First-principles data

RhV2Se4 (C2/m) by DFT-r2SCAN => depth of absorption at 30.4 nm by TDDFT 44.5 nm, depth of absorption at 58.4 nm by TDDFT 11.6 nm, reflectance at 30.4 nm by TDDFT 0.20 %, reflectance at 58.4 nm by TDDFT 18.1 %
CdZnSi2P4 (I-4) by DFT-r2SCAN => depth of absorption at 30.4 nm by TDDFT 48.7 nm, depth of absorption at 58.4 nm by TDDFT 27.3 nm, reflectance at 30.4 nm by TDDFT 0.18 %, reflectance at 58.4 nm by TDDFT 5.9 %
TmIrSn (P-62m) by DFT-r2SCAN => depth of absorption at 30.4 nm by TDDFT 11.3 nm, depth of absorption at 58.4 nm by TDDFT 18.2 nm, reflectance at 30.4 nm by TDDFT 1.82 %, reflectance at 58.4 nm by TDDFT 3.32 %